First-principles data

PBEsol+DMFT gives tetragonal Ni$_{3}$PdPt$_{4}$ (space group I4/mmm, No. 139) a Sommerfeld coefficient of 50.576 mJ/(mol K²).
PBEsol+DMFT predicts that MgRuAgSi (space group F-43m) has a Sommerfeld coefficient of 4.992 mJ/(mol K²).
PBEsol+DMFT predicts that hexagonal O$_{3}$RhSr (space group P6$_{3}$/mmc, No. 194) has a Sommerfeld coefficient of 7.320 mJ/(mol K²).
PBEsol+DMFT gives cubic Fe$_{4}$PdZr (space group F-43m, No. 216) a Sommerfeld coefficient of 181.80 mJ/(mol K²).
PBEsol+DMFT gives YTi2Ge4 (space group Immm) a Sommerfeld coefficient of 9.030 mJ/(mol K²).
PBEsol+DMFT predicts that trigonal C$_{2}$Ge$_{2}$TiZr$_{3}$ (space group P3m1, No. 156) has a Sommerfeld coefficient of 7.568 mJ/(mol K²).
PBEsol+DMFT predicts that tetragonal PScTi (space group P4/nmm, No. 129) has a Sommerfeld coefficient of 9.288 mJ/(mol K²).
PBEsol+DMFT gives trigonal Fe$_{2}$Ga$_{3}$ (space group P-3m1, No. 164) a Sommerfeld coefficient of 72.55 mJ/(mol K²).
PBEsol+DMFT gives MoCo2Ga (space group I4/mmm) a Sommerfeld coefficient of 18.748 mJ/(mol K²).
PBEsol+DMFT predicts that orthorhombic CoMn$_{4}$Ni$_{2}$Pd (space group Cmmm, No. 65) (at 10 gigapascals) has a Sommerfeld coefficient of 61.456 mJ/(mol K²).
PBEsol+DMFT gives Ru8Ag (space group I4/mmm) a Sommerfeld coefficient of 22.167 mJ/(mol K²).
PBEsol+DMFT predicts that tetragonal Ni$_{5}$SbSn (space group P4/mmm, No. 123) (with the lattice vectors of Pt$_{5}$SnSb) has a Sommerfeld coefficient of 19.341 mJ/(mol K²).
PBEsol+DMFT predicts that a (0001) film of Sc3Rh2 (about 11 Å thick, with Hf for the outermost Sc) has a Sommerfeld coefficient of 10.050 mJ/(mol K²).
PBEsol+DMFT predicts that tetragonal AsCaPd$_{2}$Si (space group I4mm, No. 107) has a Sommerfeld coefficient of 4.715 mJ/(mol K²).
PBEsol+DMFT gives MoWSi4 (space group P4/nmm) (+1% biaxial strain in the (001) plane) a Sommerfeld coefficient of 0.924 mJ/(mol K²).
PBEsol+DMFT gives SrIrNiP2 (space group I-4m2) (on the lattice of CaIrNiP2) a Sommerfeld coefficient of 8.775 mJ/(mol K²).